DFT results

r2SCAN predicts that Y8IrAg2 (No. 12) has a formation energy from the elements of -0.30 eV per atom.
LDA+U predicts that SrVF6 (No. 166) has a highest spin moment of any atom of 0.936 μ_B.